According to DFT (PBE), cubic perovskite CaCsF3 (Pm-3m, no. 221) has a volume of the unit cell (Z = 1) of 95.66 Å³ and a volume per atom of 19.13 Å³.

At the r2SCAN meta-GGA level, Li3BiTe4 (I4/mmm) shows a volume of the conventional unit cell (16 atoms) of 436.6 Å³.

According to AM05, wurtzite InAs (P63mc) has a volume of the conventional unit cell (Z = 2) of 115.5 Å³.

According to HSE06 hybrid DFT, Ni3Pd3GeSi5 (P4mm, no. 99) has a cell volume of 155.8 Å³ and a number of atoms in the cell of 12.